| Formula | Space group | Functional | Maximum local moment m<sub>max</sub> [Bohr magnetons] | Saturation magnetic polarisation J<sub>s</sub> [T] | Lowest energy among non-FM spin configurations, referenced to FM [meV per magnetic atom] |
|---|---|---|---|---|---|
| magnesium iridium oxide (Mg<sub>3</sub>IrO<sub>6</sub>) | R-3 | hybrid DFT (HSE06) | 1.29 | 0.00 | -30 |
| potassium iron oxide (K<sub>4</sub>Fe<sub>2</sub>O<sub>5</sub>) | P2<sub>1</sub>/c | r²SCAN+U | 3.63 | 0.00 | -200 |